Simulation summary

Compound & Symmetry & Method & Remark & Result \\
\hline
Bi$_3$O$_2$SbSr$_8$ & Amm2, #38 & r2SCAN meta-GGA & - & volume of the unit cell (Z = 2) 886.3 Å³ \\
Cs2Te4O9 & R3m & r2SCAN meta-GGA & - & conventional cell volume (hexagonal axes) 919.8 Å³; number of formula units Z 3 \\
BeSe$_2$Zn & R$\bar{3}$m, #166 & HSE06 hybrid DFT & - & unit cell volume (hexagonal axes, 12 atoms) 200.8 Å³; volume per atom 16.73 Å³ \\
Ag$_3$GeO$_4$ & P$\bar{1}$, #2 & r2SCAN meta-GGA & - & unit cell volume 242.9 Å³; number of formula units Z 2 \\
LiZn & R$\bar{3}$m, #166 & PET-OMat-S (machine-learned potential) & - & unit cell volume (hexagonal axes, Z = 3) 91.70 Å³; volume per atom 15.28 Å³ \\
V3Mn6Zn2Cd & Cmmm & SevenNet-0 (machine-learned potential) & doubtful: it relaxed to a cell whose proportions differ from the given one's by over 8% & unit-cell volume 320.1 Å³; number of formula units Z 2 \\
Sn$_4$SrTe$_5$ & I4/m, #87 & r²SCAN+rVV10 & - & cell volume (Z = 2) 660.4 Å³ \\
indium(I) chloride & Cmcm, #63 & r²SCAN+rVV10 & - & volume of the unit cell 225.4 Å³; number of atoms in the cell 8 \\
scheelite lithium lutetium fluoride & - & B3LYP & - & unit cell volume (24 atoms) 283.7 Å³ \\
AlLi$_2$Pt & F$\bar{4}$3m, #216 & DFT (PBEsol) & - & volume of the conventional unit cell (Z = 4) 215.3 Å³ \\
α-MnAs & P63/mmc & r2SCAN meta-GGA & - & volume of the unit cell 69.39 Å³; number of formula units Z 2 \\
O$_9$Pb$_3$TiZr$_2$ & Amm2, #38 & DFT (PBE) & - & unit-cell volume (Z = 2) 429.2 Å³ \\
Ru$_4$Si$_3$Sn & R3, #146 & PET-OMAD-S (machine-learned potential) & - & conventional cell volume (hexagonal axes) 334.7 Å³; number of formula units Z 3 \\
AuSrZn & Imma, #74 & PET-OMat-S (machine-learned potential) & - & unit cell volume 279.8 Å³; number of atoms in the cell 12 \\
CaIn3Zn & I4mm & BEEF-vdW & - & cell volume V 266.9 Å³; number of formula units Z 2; volume per atom 26.69 Å³ \\
TiSiO4 & Cmmm & DFT-LDA & - & unit cell volume 106.6 Å³; number of atoms in the cell 12; volume per atom 8.881 Å³ \\